Computed values

Calculations on BaCaMgSbAs (space group Cmc21, #36) (at 300 kelvin) with r²SCAN+rVV10 yield a wavenumber below which vibrational modes carry 50% of the heat current of 41 cm-1 and a wavenumber below which vibrational modes carry 90% of the heat current of 100 cm-1.